Simulation summary

monoclinic MgSrBaSi2O7 (space group P2_1), point defect Al_Mg, in the growth that favours it most
functional: r2SCAN with HSE06 band edges
E_form at the VBM (q = +1): -4.22 eV
E_form at the VBM (q = -1): 7.86 eV

hexagonal WSeS (space group P-6m2), substitutional vanadium impurity at the tungsten site, site 1a at 0 0 0, in the growth that favours it most
functional: r2SCAN+rVV10 with HSE06 band edges
remark: further charges may be stable
E_form at the VBM (q = 0): 0.43 eV
E_form at the VBM (q = -1): 0.53 eV

orthorhombic Sn2Al2Ca2O9 (space group Pbcn), point defect Si_Al, in the growth that favours it most
functional: r2SCAN with HSE06 band edges
remark: further charges may be stable
E_form at the VBM (q = +1): -3.21 eV
E_form at the VBM (q = -1): 6.59 eV

MgGeSb2 (space group I-42d), As on Ge's site, in the growth that favours it most
functional: r2SCAN+rVV10 with HSE06 band edges
E_form at the VBM (q = +1): 0.94 eV
E_form at the VBM (q = 0): 1.48 eV
E_form at the VBM (q = -1): 2.33 eV